CrPd$_{2}$Ni$_{3}$P$_{3}$ (space group Amm2) was studied in HSEsol, where its cell volume V (18 atoms) equals 211.8 Å³ and its volume per atom equals 11.77 Å³.
K$_{2}$CuNbSe$_{4}$ (space group Fddd) was studied in PBE, where its volume of the conventional unit cell equals 1948 Å³ and its number of formula units Z equals 8.
MoRu$_{8}$ (space group I4/mmm) was studied in PET-OMat-S (machine-learned potential), where its conventional cell volume (18 atoms) equals 252.6 Å³ and its volume per atom equals 14.03 Å³.
NaHgZn4 (space group P-6m2) was studied in r2SCAN, where its unit cell volume (Z = 1) equals 109.1 Å³ and its volume per atom equals 18.19 Å³.
Within HSE06, fct FePt is found to have a volume of the unit cell of 28.52 Å³ and a number of atoms in the cell of 2.
HgCd$_{7}$S$_{6}$Se$_{2}$ (space group Cm) was studied in LDA, where its volume of the unit cell equals 807.0 Å³, its number of atoms in the cell equals 32 and its volume per atom equals 25.22 Å³.
BaAl2Se4 (space group Cccm) was studied in PBEsol, where its volume of the conventional unit cell (Z = 4) equals 784.1 Å³ and its volume per atom equals 28.00 Å³.
Within r2SCAN+rVV10, TlSbSi$_{2}$S$_{6}$ (space group C2/c) is found to have a unit cell volume of 1106 Å³, a number of atoms in the cell of 40 and a volume per atom of 27.66 Å³.
BeSO$_{4}$ (space group I$\bar{4}$) was studied in AM05, where its unit cell volume equals 146.1 Å³ and its number of atoms in the cell equals 12.
Re$_{2}$Si (space group P6$_{3}$/mmc) was studied in PBEsol, where its unit cell volume (Z = 2) equals 82.87 Å³.
Within PBEsol, RbAu3Se2 (space group P-3m1) is found to have a conventional cell volume of 168.0 Å³ and a number of formula units Z of 1.
Within PBEsol, Pt$_{4}$NiHg (space group P4/mmm) is found to have a conventional cell volume of 89.96 Å³ and a number of atoms in the cell of 6.
Within HISS+SOC, Ca$_{4}$Cd$_{4}$SiGe$_{3}$ (space group I4mm) is found to have a unit cell volume of 569.8 Å³, a number of formula units Z of 2 and a volume per atom of 23.74 Å³.
C$_{2}$H$_{12}$Ga$_{2}$N$_{2}$ (space group P2$_{1}$/c) was studied in PET-OMat-S+D3(BJ) (machine-learned potential), where its volume of the unit cell (Z = 2) equals 351.6 Å³.
VCrSe$_{2}$ (space group C2/m) was studied in PBE, where its conventional cell volume (Z = 2) equals 144.7 Å³.
Within HSE06, MgTa$_{2}$C (space group R$\bar{3}$m) is found to have a unit cell volume (hexagonal axes) of 187.5 Å³ and a number of atoms in the cell of 12.
K$_{2}$Au$_{2}$SnS$_{4}$ (space group P$\bar{1}$) was studied in PBE+D3, where its cell volume V equals 476.6 Å³, its number of formula units Z equals 2 and its volume per atom equals 26.48 Å³.
Within r2SCAN, BeHgZnS$_{3}$ (space group Imm2) is found to have a unit cell volume of 234.8 Å³ and a number of atoms in the cell of 12.
Within HSE06, HfPtCuSi$_{2}$ (space group I$\bar{4}$m2) is found to have a unit-cell volume (Z = 2) of 149.8 Å³.
La$_{2}$CuSn$_{4}$ (space group Pm) was studied in r2SCAN, where its cell volume V equals 188.2 Å³ and its number of atoms in the cell equals 7.
CsW6O16F5 (space group P1) was studied in HSE06+D3, where its conventional cell volume (Z = 1) equals 417.2 Å³.
Within r2SCAN, Cu$_{4}$HfTe$_{4}$ (space group P$\bar{4}$3m) is found to have a unit cell volume of 222.9 Å³ and a number of atoms in the cell of 9.
Within SevenNet-l3i5 (machine-learned potential), ZrNi2Si2 (space group I4/mmm) is found to have a cell volume V of 138.1 Å³ and a number of formula units Z of 2.
Within PBEsol, half-Heusler ZrIrAs (space group F$\bar{4}$3m) is found to have a unit-cell volume (Z = 4) of 225.6 Å³ and a volume per atom of 18.80 Å³.